First-principles data

C$_{24}$H$_{34}$Cl$_2$N$_4$NiO$_4$P$_2$S$_4$ (space group P-1, no. 2)
functional: r²SCAN+rVV10
nickel electric field gradient (V$_{zz}$): -19.6 ×10²¹ V/m²
EFG asymmetry parameter η at the Ni site: 0.16
magnitude of C$_Q$(Ni): 76.6 MHz
highest Ni NQR frequency: 38.5 MHz
phosphorus electric field gradient (V$_{zz}$): -3.56 ×10²¹ V/m²
EFG asymmetry parameter η at the P site: 0.48

MgNiMnO(PO$_4$)$_2$ (space group Pnma, no. 62)
functional: r²SCAN+U
magnesium electric field gradient (V$_{zz}$): -1.45 ×10²¹ V/m²
EFG asymmetry parameter η at the Mg site: 0.24
magnitude of C$_Q$(Mg): 6.97 MHz
highest Mg NQR frequency: 2.07 MHz
nickel electric field gradient (V$_{zz}$): 3.11 ×10²¹ V/m²
EFG asymmetry parameter η at the Ni site: 0.60

LaMg$_3$Ga$_2$ (space group C2/m, no. 12)
functional: DFT (r2SCAN)
lanthanum electric field gradient (V$_{zz}$): 4.70 ×10²¹ V/m²
EFG asymmetry parameter η at the La site: 0.03
magnitude of C$_Q$(La): 23.4 MHz
highest La NQR frequency: 5.01 MHz

ordered ZnTe$_{0.75}$Se$_{0.25}$ (space group P-43m, no. 215)
functional: r²SCAN+rVV10
zinc electric field gradient (V$_{zz}$): 0.032 ×10²¹ V/m²
EFG asymmetry parameter η at the Zn site: 0.00
magnitude of C$_Q$(Zn): 0.094 MHz
highest Zn NQR frequency: 0.028 MHz
tellurium electric field gradient (V$_{zz}$): -6.08 ×10²¹ V/m²
EFG asymmetry parameter η at the Te site: 0.00

Sr$_3$LaAu$_4$ (space group Im-3m, no. 229)
functional: DFT (r2SCAN)
strontium electric field gradient (V$_{zz}$): -0.56 ×10²¹ V/m²
EFG asymmetry parameter η at the Sr site: 0.00
magnitude of C$_Q$(Sr): 4.11 MHz
highest Sr NQR frequency: 0.685 MHz
lanthanum electric field gradient (V$_{zz}$): 0.00 ×10²¹ V/m²

La$_2$NiIrZn$_4$ (space group Amm2, no. 38)
functional: DFT (r2SCAN)
nickel electric field gradient (V$_{zz}$): 8.09 ×10²¹ V/m²
EFG asymmetry parameter η at the Ni site: 0.25
magnitude of C$_Q$(Ni): 31.7 MHz
highest Ni NQR frequency: 16.0 MHz

YCuPH (space group P4/nmm, no. 129)
functional: DFT (r2SCAN)
yttrium electric field gradient (V$_{zz}$): 4.56 ×10²¹ V/m²
EFG asymmetry parameter η at the Y site: 0.00
copper electric field gradient (V$_{zz}$): 0.29 ×10²¹ V/m²
EFG asymmetry parameter η at the Cu site: 0.00
magnitude of C$_Q$(Cu): 1.57 MHz
highest Cu NQR frequency: 0.783 MHz

Li$_2$NiH$_6$ (space group Fm-3m, no. 225)
functional: DFT (r2SCAN)
lithium electric field gradient (V$_{zz}$): 0.00 ×10²¹ V/m²
nickel electric field gradient (V$_{zz}$): 0.00 ×10²¹ V/m²
hydrogen electric field gradient (V$_{zz}$): 1.15 ×10²¹ V/m²
EFG asymmetry parameter η at the H site: 0.00
magnitude of C$_Q$(H): 0.080 MHz
highest H NQR frequency: 0.060 MHz

MgAu$_3$Ge (space group P-1, no. 2)
functional: DFT (r2SCAN)
magnesium electric field gradient (V$_{zz}$): 0.36 ×10²¹ V/m²
EFG asymmetry parameter η at the Mg site: 0.97
magnitude of C$_Q$(Mg): 1.75 MHz
highest Mg NQR frequency: 0.466 MHz
germanium electric field gradient (V$_{zz}$): -7.77 ×10²¹ V/m²
EFG asymmetry parameter η at the Ge site: 0.20

CaAu$_6$ (space group C2/c, no. 15)
functional: DFT (r2SCAN)
calcium electric field gradient (V$_{zz}$): 1.56 ×10²¹ V/m²
EFG asymmetry parameter η at the Ca site: 0.17
magnitude of C$_Q$(Ca): 1.54 MHz
highest Ca NQR frequency: 0.328 MHz

Mg$_3$Rh$_3$In (space group R-3m, no. 166)
functional: DFT (r2SCAN)
magnesium electric field gradient (V$_{zz}$): 2.44 ×10²¹ V/m²
EFG asymmetry parameter η at the Mg site: 0.07
magnitude of C$_Q$(Mg): 11.8 MHz
highest Mg NQR frequency: 3.52 MHz
rhodium electric field gradient (V$_{zz}$): 5.87 ×10²¹ V/m²
EFG asymmetry parameter η at the Rh site: 0.18

TiNbSnN (space group P-6m2, no. 187)
functional: DFT (r2SCAN)
titanium electric field gradient (V$_{zz}$): 1.25 ×10²¹ V/m²
EFG asymmetry parameter η at the Ti site: 0.00
magnitude of C$_Q$(Ti): 7.48 MHz
highest Ti NQR frequency: 1.60 MHz
niobium electric field gradient (V$_{zz}$): 1.61 ×10²¹ V/m²
EFG asymmetry parameter η at the Nb site: 0.00

Zr$_2$TaC$_2$ (space group C2/c, no. 15)
functional: DFT (r2SCAN)
tantalum electric field gradient (V$_{zz}$): -22.7 ×10²¹ V/m²
EFG asymmetry parameter η at the Ta site: 0.64
magnitude of C$_Q$(Ta): 1740 MHz
highest Ta NQR frequency: 357 MHz
carbon electric field gradient (V$_{zz}$): 0.52 ×10²¹ V/m²
EFG asymmetry parameter η at the C site: 0.41

TlSc$_2$F$_7$ (space group Cmmm, no. 65)
functional: DFT (r2SCAN)
thallium electric field gradient (V$_{zz}$): -7.46 ×10²¹ V/m²
EFG asymmetry parameter η at the Tl site: 0.71
scandium electric field gradient (V$_{zz}$): -1.07 ×10²¹ V/m²
EFG asymmetry parameter η at the Sc site: 0.42
magnitude of C$_Q$(Sc): 5.68 MHz
highest Sc NQR frequency: 1.19 MHz

GeTe (space group Pmmn, no. 59)
functional: r²SCAN+rVV10
germanium electric field gradient (V$_{zz}$): 0.95 ×10²¹ V/m²
EFG asymmetry parameter η at the Ge site: 0.60
magnitude of C$_Q$(Ge): 4.50 MHz
highest Ge NQR frequency: 0.727 MHz
tellurium electric field gradient (V$_{zz}$): 2.36 ×10²¹ V/m²
EFG asymmetry parameter η at the Te site: 0.91

KTlAl$_2$Cl$_8$ (space group R-3, no. 148)
functional: r²SCAN+rVV10
aluminum electric field gradient (V$_{zz}$): -0.27 ×10²¹ V/m²
EFG asymmetry parameter η at the Al site: 0.00
magnitude of C$_Q$(Al): 0.972 MHz
highest Al NQR frequency: 0.292 MHz

Sc$_2$MgGa$_3$ (space group Fmmm, no. 69)
functional: DFT (r2SCAN)
magnesium electric field gradient (V$_{zz}$): 1.94 ×10²¹ V/m²
EFG asymmetry parameter η at the Mg site: 0.08
magnitude of C$_Q$(Mg): 9.32 MHz
highest Mg NQR frequency: 2.79 MHz

Ni$_2$PtSi (space group P4/mmm, no. 123)
functional: DFT (r2SCAN)
nickel electric field gradient (V$_{zz}$): -4.32 ×10²¹ V/m²
EFG asymmetry parameter η at the Ni site: 0.37
magnitude of C$_Q$(Ni): 16.9 MHz
highest Ni NQR frequency: 8.64 MHz
EFG asymmetry parameter η at the Si site: 0.00

CdH$_2$SBr$_2$ (space group Cmc2$_1$, no. 36)
functional: r²SCAN+rVV10
sulfur electric field gradient (V$_{zz}$): -14.2 ×10²¹ V/m²
EFG asymmetry parameter η at the S site: 0.88
magnitude of C$_Q$(S): 23.8 MHz
highest S NQR frequency: 13.4 MHz
bromine electric field gradient (V$_{zz}$): -18.5 ×10²¹ V/m²
EFG asymmetry parameter η at the Br site: 0.24

SrCdBi$_2$ (space group I4/mmm, no. 139)
functional: r²SCAN+rVV10
strontium electric field gradient (V$_{zz}$): 1.11 ×10²¹ V/m²
EFG asymmetry parameter η at the Sr site: 0.00
magnitude of C$_Q$(Sr): 8.17 MHz
highest Sr NQR frequency: 1.36 MHz
cadmium electric field gradient (V$_{zz}$): -2.61 ×10²¹ V/m²
EFG asymmetry parameter η at the Cd site: 0.00

YAuSi (space group Pmmm)
functional: DFT (r2SCAN)
silicon electric field gradient (V$_{zz}$): -1.02 ×10²¹ V/m²

BaFeO$_4$ (space group Pnma, no. 62)
functional: r²SCAN+U
barium electric field gradient (V$_{zz}$): -7.35 ×10²¹ V/m²
EFG asymmetry parameter η at the Ba site: 0.74
magnitude of C$_Q$(Ba): 42.0 MHz
highest Ba NQR frequency: 22.8 MHz
iron electric field gradient (V$_{zz}$): 0.87 ×10²¹ V/m²
EFG asymmetry parameter η at the Fe site: 0.06

KPuBr$_6$ (space group R-3, no. 148)
functional: r²SCAN+U
potassium electric field gradient (V$_{zz}$): 0.153 ×10²¹ V/m²
EFG asymmetry parameter η at the K site: 0.02
magnitude of C$_Q$(K): 0.224 MHz
highest K NQR frequency: 0.112 MHz
bromine electric field gradient (V$_{zz}$): 20.5 ×10²¹ V/m²
EFG asymmetry parameter η at the Br site: 0.08

KEuP4O12 (space group P21)
functional: DFT (r2SCAN)
potassium electric field gradient (V$_{zz}$): 2.39 ×10²¹ V/m²
EFG asymmetry parameter η at the K site: 0.70
magnitude of C$_Q$(K): 3.48 MHz
highest K NQR frequency: 1.88 MHz

C15 GdRh$_2$
functional: DFT (r2SCAN)
gadolinium electric field gradient (V$_{zz}$): 0.00 ×10²¹ V/m²
rhodium electric field gradient (V$_{zz}$): -6.24 ×10²¹ V/m²
EFG asymmetry parameter η at the Rh site: 0.00

LaYPd$_2$ (space group P2$_1$/m, no. 11)
functional: DFT (r2SCAN)
lanthanum electric field gradient (V$_{zz}$): 5.62 ×10²¹ V/m²
EFG asymmetry parameter η at the La site: 0.52
magnitude of C$_Q$(La): 28.0 MHz
highest La NQR frequency: 5.82 MHz
yttrium electric field gradient (V$_{zz}$): 2.52 ×10²¹ V/m²
EFG asymmetry parameter η at the Y site: 0.98

Mg3Ga4Al2 (space group C2/m)
functional: DFT (r2SCAN)
aluminum electric field gradient (V$_{zz}$): -1.32 ×10²¹ V/m²
EFG asymmetry parameter η at the Al site: 0.36
magnitude of C$_Q$(Al): 4.68 MHz
highest Al NQR frequency: 1.37 MHz

La$_2$NiRh$_3$Sn$_4$ (space group P-4m2, no. 115)
functional: DFT (r2SCAN)
lanthanum electric field gradient (V$_{zz}$): 4.37 ×10²¹ V/m²
EFG asymmetry parameter η at the La site: 0.31
magnitude of C$_Q$(La): 21.8 MHz
highest La NQR frequency: 4.62 MHz
nickel electric field gradient (V$_{zz}$): 1.14 ×10²¹ V/m²
EFG asymmetry parameter η at the Ni site: 0.00

CuSe$_2$ (space group P6$_3$/mmc, no. 194)
functional: DFT (r2SCAN)
copper electric field gradient (V$_{zz}$): -0.55 ×10²¹ V/m²
EFG asymmetry parameter η at the Cu site: 0.00
magnitude of C$_Q$(Cu): 2.92 MHz
highest Cu NQR frequency: 1.46 MHz
selenium electric field gradient (V$_{zz}$): 36.8 ×10²¹ V/m²
EFG asymmetry parameter η at the Se site: 0.00

Rb$_6$SnCl$_8$ (space group R-3, no. 148)
functional: r²SCAN+rVV10
rubidium electric field gradient (V$_{zz}$): 1.78 ×10²¹ V/m²
EFG asymmetry parameter η at the Rb site: 0.87
magnitude of C$_Q$(Rb): 5.73 MHz
highest Rb NQR frequency: 3.20 MHz
tin electric field gradient (V$_{zz}$): 0.79 ×10²¹ V/m²
EFG asymmetry parameter η at the Sn site: 0.00

Sc3Te3Se (space group I4132)
functional: r²SCAN+rVV10
scandium electric field gradient (V$_{zz}$): -2.82 ×10²¹ V/m²
EFG asymmetry parameter η at the Sc site: 0.19
magnitude of C$_Q$(Sc): 15.0 MHz
highest Sc NQR frequency: 3.21 MHz
tellurium electric field gradient (V$_{zz}$): 4.42 ×10²¹ V/m²
EFG asymmetry parameter η at the Te site: 0.62

Sc$_3$Zr$_3$NiTe$_2$ (space group P-62m, no. 189)
functional: DFT (r2SCAN)
tellurium electric field gradient (V$_{zz}$): -9.48 ×10²¹ V/m²
EFG asymmetry parameter η at the Te site: 0.01